Calculations on Na3Y2AcS6 (space group C2/m) with r2SCAN with spin–orbit coupling yield a valence spin splitting of 0.00 meV, a valence spin splitting coefficient α of 0.00 eV Å, a conduction spin splitting of 0.00 meV and a conduction spin splitting coefficient α of 0.00 eV Å.
With r2SCAN with spin–orbit coupling, we obtain for C2H3ON5 (space group #11) a valence spin splitting of 0.00 meV, a valence spin splitting coefficient α of 0.00 eV Å, a conduction spin splitting of 0.00 meV and a conduction spin splitting coefficient α of 0.00 eV Å.
Calculations on CsAg2AuS2 (space group #12) with r2SCAN with spin–orbit coupling yield a valence spin splitting of 0.00 meV, a valence spin splitting coefficient α of 0.00 eV Å, a conduction spin splitting of 0.00 meV and a conduction spin splitting coefficient α of 0.00 eV Å.
Calculations on ZrSnTe4 (space group #36) with r2SCAN with spin–orbit coupling yield a valence spin splitting of 73 meV, a valence spin splitting coefficient α of 0.85 eV Å and a conduction spin splitting of 4 meV.
With r2SCAN with spin–orbit coupling, we obtain for BiHP4O12 (space group #2) a valence spin splitting of 0.00 meV, a valence spin splitting coefficient α of 0.00 eV Å, a conduction spin splitting of 0.00 meV and a conduction spin splitting coefficient α of 0.00 eV Å.
Calculations on K2BaCeBr8 (space group #47) with r2SCAN with spin–orbit coupling yield a valence spin splitting of 0.00 meV, a valence spin splitting coefficient α of 0.00 eV Å, a conduction spin splitting of 0.00 meV and a conduction spin splitting coefficient α of 0.00 eV Å.
With r2SCAN with spin–orbit coupling, we obtain for Cu2GaAlS4 (space group #121) a valence spin splitting of 0.00 meV, a valence spin splitting coefficient α of 0.07 eV Å, a conduction spin splitting of 0.00 meV and a conduction spin splitting coefficient α of 0.06 eV Å.
With r2SCAN with spin–orbit coupling, we obtain for GeOSe (space group #14) a valence spin splitting of 0.00 meV, a valence spin splitting coefficient α of 0.00 eV Å, a conduction spin splitting of 0.00 meV and a conduction spin splitting coefficient α of 0.00 eV Å.
Calculations on lithium propanoate (space group #14) with r2SCAN with spin–orbit coupling yield a valence spin splitting of 0.00 meV, a valence spin splitting coefficient α of 0.00 eV Å, a conduction spin splitting of 0.00 meV and a conduction spin splitting coefficient α of 0.00 eV Å.
Calculations on C7H2AgI3O2 (space group P21/c) with r2SCAN with spin–orbit coupling yield a valence spin splitting of 0.00 meV, a valence spin splitting coefficient α of 0.00 eV Å, a conduction spin splitting of 0.00 meV and a conduction spin splitting coefficient α of 0.00 eV Å.
Calculations on C12H16N2 (space group P21/c) with r2SCAN with spin–orbit coupling yield a valence spin splitting of 0.00 meV, a valence spin splitting coefficient α of 0.00 eV Å, a conduction spin splitting of 0.00 meV and a conduction spin splitting coefficient α of 0.00 eV Å.
Calculations on hexagonal YPO4 (space group P6222) with r2SCAN with spin–orbit coupling yield a valence spin splitting of 0.00 meV and a conduction spin splitting of 0.00 meV.